DFT results

compound  space group  functional  result
In₆IrSe₂S  P1  r2SCAN+rVV10  energy above the convex hull 126 meV atom⁻¹; cohesive energy (E_coh) 3.58 eV atom⁻¹; density of states at the Fermi level 0.25 per eV per atom; band value of the electronic specific heat coefficient 5.9 mJ/(mol K²); volumetric mass density 6.61 g/cc; heat of formation with spin-orbit effects included -0.379 eV atom⁻¹
NbPt₅Zn  P4/mmm  DFT-r2SCAN  energy above the convex hull 57 meV atom⁻¹; cohesive energy (E_coh) 5.78 eV atom⁻¹; density of states at the Fermi level 0.33 per eV per atom; band value of the electronic specific heat coefficient 5.39 mJ/(mol K²); volumetric mass density 16.88 g/cc; heat of formation with spin-orbit effects included -0.557 eV atom⁻¹
La8Au2Ga  C2/m  DFT-r2SCAN  energy above the convex hull 23 meV atom⁻¹; cohesive energy (E_coh) 4.20 eV atom⁻¹; density of states at the Fermi level 0.86 per eV per atom; band value of the electronic specific heat coefficient 22.2 mJ/(mol K²); volumetric mass density 7.60 g/cc; heat of formation with spin-orbit effects included -0.474 eV atom⁻¹
YNbSn  P4/nmm  PBEsol+DMFT  Sommerfeld coefficient 10.440 mJ/(mol K²)
VW₃  Fm3̄m  PBEsol+DMFT  Sommerfeld coefficient 4.184 mJ/(mol K²)
Ag5AuZn2  Pbam  DFT-r2SCAN  energy above the convex hull 24 meV atom⁻¹; cohesive energy (E_coh) 2.64 eV atom⁻¹; density of states at the Fermi level 0.24 per eV per atom; band value of the electronic specific heat coefficient 4.56 mJ/(mol K²); volumetric mass density 10.91 g/cc; heat of formation with spin-orbit effects included -0.057 eV atom⁻¹
CdIn₄As₄S  R3m  r2SCAN+rVV10  constant-volume heat capacity at 50 K 92 J/(mol K); constant-volume heat capacity at 100 K 167 J/(mol K); constant-volume heat capacity at 200 K 222 J/(mol K); constant-volume heat capacity at 298 K 236 J/(mol K); constant-volume heat capacity at 600 K 246 J/(mol K); constant-volume heat capacity at 1000 K 248 J/(mol K)
Hf₃Sc₃Ru₄Ir₂  P4/mmm  PBEsol+DMFT  Sommerfeld coefficient 7.40 mJ/(mol K²)
CoSnTa₂O₈  Cmmm  a learned potential, harmonic, on a structure that the potential relaxed and DFT didn't  edge ratio ν_high/ν_low of the lowest-lying vibrational band gap predicted by an ML potential (1 for a gapless spectrum) 1; MLIP zero-point energy E_ZPE 70.0 meV atom⁻¹; harmonic lattice entropy at 298 K from ML force field phonons 226 J/(mol K)
Ba₃Pd₇Sn₂  R3̄m  DFT-r2SCAN  energy above the convex hull 72 meV atom⁻¹; cohesive energy (E_coh) 4.06 eV atom⁻¹; density of states at the Fermi level 0.38 per eV per atom; band value of the electronic specific heat coefficient 10.8 mJ/(mol K²); volumetric mass density 8.71 g/cc; heat of formation with spin-orbit effects included -0.615 eV atom⁻¹
Co₃Ga₂Al₂  R3̄m  DFT-r2SCAN  energy above the convex hull 92 meV atom⁻¹; cohesive energy (E_coh) 4.17 eV atom⁻¹; density of states at the Fermi level 0.46 per eV per atom; band value of the electronic specific heat coefficient 7.63 mJ/(mol K²); volumetric mass density 6.81 g/cc
SrPt₂GaAl  I4̄m2  DFT-r2SCAN  energy above the convex hull 23 meV atom⁻¹; cohesive energy (E_coh) 4.90 eV atom⁻¹; density of states at the Fermi level 0.43 per eV per atom; band value of the electronic specific heat coefficient 5.10 mJ/(mol K²); volumetric mass density 9.58 g/cc; heat of formation with spin-orbit effects included -0.958 eV atom⁻¹
RhPd  R3̄m  PBEsol+DMFT  Sommerfeld coefficient 8.468 mJ/(mol K²)
Ca₃Y₃MgTe₈  R3̄m  r2SCAN+rVV10  energy above the convex hull 40 meV atom⁻¹; cohesive energy (E_coh) 4.42 eV atom⁻¹; density of states at the Fermi level 0.23 per eV per atom; band value of the electronic specific heat coefficient 8.1 mJ/(mol K²); volumetric mass density 4.98 g/cc; heat of formation with spin-orbit effects included -1.643 eV atom⁻¹
beta-Ge₃N₄  P6₃/m  r2SCAN, quasi-harmonic to first order, at constant pressure, with the electrons' part, if any  r2SCAN-calculated heat capacity Cp at 300 K 115.5 J/(mol K)
IrCd₂  Fm3̄m  DFT-PBEsol  min. optical phonon freq. at Γ (imag. as negative) 138.2 1/cm; linear CTE α_avg (300 K) 9.975 ppm/°C; thermodynamic Grüneisen parameter γth at 300 K 1.664; isobaric heat capacity Cp at T = 300 K 74.76 J/(mol K); S at 298.15 K 129.42 J/(mol K)